Calculated properties

Compound; Space group; System; Functional; Largest Si–ligand distance in the first coordination shell [Å]; ΔV/V [%]
Sn3SiGe4; No. 25; under 6 GPa; r2SCAN; 2.527; -8.036